Computed values

When triclinic AlNiCo3Si3 (space group P1) (double counting: fixed, bands: r2scan, kelvin: 600) is calculated with r2SCAN+DMFT at 600 K with a fixed double counting, paramagnetic, the DMFT spectral gap in the paramagnetic state is 0.0 eV, the DMFT mass enhancement is 1.29, the DMFT Sommerfeld coefficient Cel/T per formula unit is 4.5 mJ/(mol K²), the maximum persistent local moment μ_loc (one Cartesian component, paramagnetic DMFT) is 0.09 μB and the largest instantaneous local magnetic moment along one axis from DMFT is 1.29 μB.
We ran r2SCAN+U on rhombohedral UIn2RbBr6 (space group R3) and found that its electron DOS mass mde is 3.6 m₀, its effective density of states at the conduction band edge at 300 K is 1.7e+20 cm⁻³, its energy separation to the next conduction band of the same spin is 0.03 eV, its absolute energy difference between the majority- and minority-spin conduction band edges is 0.09 eV, its mdh* is 9.0 m₀ and its hole effective density of states (Nv) at 300 K is 6.8e+20 cm⁻³.
We ran r²SCAN on tetragonal Ga3Ru4Cr (space group I4/mmm) and found that its total magnetic moment per atom is 0.17 μB per atom.
We ran r2SCAN+D3(BJ) on the (001) face of monoclinic RhCa2F8 (space group C2/m) (d_slab = 8.5 Å) and found that its surface energy γ is 0.62 J/m^2.
When tetragonal CoMg3Sc4 (space group P4/mmm) is calculated with r²SCAN, the normalized volume derivative of the magnetic moment, (V/M)(dM/dV) is 1.34 and the modulus of hydrostatic compression is 56.5 GPa.
When orthorhombic Ni3Pd3Fe2 (space group Pmmm) is calculated with GGA-PBEsol, the total magnetic moment per atom is 1.16 μB per atom.
When rhombohedral MgBi3O6 (space group R-3) is calculated with r2SCAN+rVV10, the density is 8.30 g cm⁻³, the formation energy with respect to competing phases is 114 meV/atom, the E_coh per atom is 4.18 eV per atom and the density of states at the Fermi energy is 0.32 per eV per atom.
When Mn2GeO4 (space group Pnma) (at 300 K) is calculated with r2SCAN+U, the lattice thermal conductivity is 3.8 W/m-K, the lattice thermal conductivity without isotope scattering is 3.8 W/m-K, the lattice thermal conductivity of a polycrystal with 100 nm grains is 2.8 W/m-K, the lattice component of thermal diffusivity is 1.4 mm²/s, the heat capacity at constant volume (Cv) is 2.65 MJ/(m³ K) and the specific-heat-weighted anharmonic phonon linewidth in percent of frequency is 3.3.
We ran WC on Ir2Zn3 (space group R-3m) and found that its density of electronic states g(E) within roughly 0.2 eV on either side of the Fermi level is 0.892 states/eV per atom.
When monoclinic EuSr3N2Cl2 (space group Cm) is calculated with r²SCAN, the europium electric field gradient (Vzz) is 8.13 ×10²¹ V/m², the EFG asymmetry parameter η at the Eu site is 0.21, the magnitude of the Eu quadrupole coupling constant is 177 MHz and the highest ν_NQR(Eu) is 52.8 MHz.
We ran r2SCAN+U on cubic perovskite NiAgF3 and found that its total magnetic moment per atom is 0.00 μB per atom.
When a substitutional Si impurity at the Ga site in Ga5Lu3O12 garnet (24d (0.38, 0, 0.25), at the defect's most favourable chemical potentials) is calculated with r2SCAN with HSE06 band edges, the formation energy for EF in the middle of the band gap is -1.20 eV.
We ran r2SCAN+rVV10 on a neutral Ag vacancy in tetragonal AlZn2AgTe4 (space group I-42m) (Ag-rich growth conditions) and found that its formation energy of the unrelaxed defect is 1.05 eV.
We ran r2SCAN+rVV10 and r2SCAN on rhombohedral LaCaPTe (space group R3m) and found that its Frohlich constant for electrons is 0.901, its electron polaron binding energy Ep is 28 meV, its polaron mass for electrons is 0.47 m₀, its Fröhlich polaron coupling constant for holes is 0.926, its polaron binding energy Ep (holes) is 28 meV and its polaronic hole mass is 0.59 m₀.
We ran CHGNet 0.3.0 (machine-learned potential) on CaF2-type NiSi2 and found that its wavenumber of the lowest-lying optical phonon at the Brillouin zone centre (negative if imaginary) is -172.4 1/cm.
We ran r2SCAN+rVV10 shifted to the HSE06 gap on triclinic InCuRbBr6 (space group P1) and found that its calculated absorption onset energy minus bandgap is 0.10 eV, its direct absorption onset at α = 10 μm⁻¹ is 2.16 eV, its optical absorption coefficient for vertical transitions at a wavelength of 589 nm is 0.00 per μm and its ideal PCE at 0.5 μm absorber thickness (direct transitions only) is 16.7 %.
We ran r2SCAN+U on MgAm6WO12 (space group R-3) and found that its maximum spin moment within an atomic sphere is 5.47 μB.
We ran r2SCAN+U on CaNiH3BP2O10 (space group C2/c) and found that its formation energy relative to the convex hull is 0.0 meV/atom and its density is 3.16 g cm⁻³.
When Hg3HfSe2Cl6 (space group P-3m1) is calculated with r2SCAN+rVV10, the EFG asymmetry parameter η at the Hf site is 0.00, the selenium electric field gradient (Vzz) is -11.0 ×10²¹ V/m² and the EFG asymmetry parameter η at the Se site is 0.00.
When hexagonal Nb4B2SnS (space group P-6m2) is calculated with SOGGA, the density of electronic states g(E) within roughly 0.2 eV on either side of the Fermi level is 0.399 states/eV per atom.
We ran r²SCAN on rhombohedral Fe3Ce4B6 (space group R-3m) and found that its Fermi-level DOS projected onto Ce 5d orbitals (per eV per Ce atom) is 0.32, its Fermi-level DOS projected onto Ce 4f orbitals (per eV per Ce atom) is 1.15, its Fermi-level DOS projected onto Fe 3d orbitals (per eV per Fe atom) is 0.58 and its Fermi-level DOS projected onto B 2p orbitals (per eV per B atom) is 0.051.
We ran r²SCAN on orthorhombic CuRb2As (space group Cmcm) and found that its r2SCAN Eg w/o SOC is 1.39 eV.
We ran r²SCAN on orthorhombic Rb3ClBr2 (space group Immm) and found that its V/N is 39.7 Å³/atom.
We ran r²SCAN on the (010) face of orthorhombic CrHfSi (space group Pnma) (d_slab = 5.1 Å) (remark: doubtful) and found that its density of electronic states g(E) within roughly 0.2 eV on either side of the Fermi level is 0.683 states/eV per atom, its spin polarization near the Fermi level is 38.61 % and its maximum spin magnetic moment on a single atom is 3.475 μB.